Simulation summary

BiTiRuO6 in P312 by harmonic phonons (r2SCAN, with PBEsol+U's Born charges) -> r2SCAN first phonon gap ω_top/ω_bottom (no gap = 1) 1.07, E_ZPE (r2SCAN) 63.6 meV/atom, r2SCAN vibrational entropy at 298 K 189.9 J/(mol K), harmonic heat capacity C_V at 298 K (r2SCAN) 174.6 J/(mol K)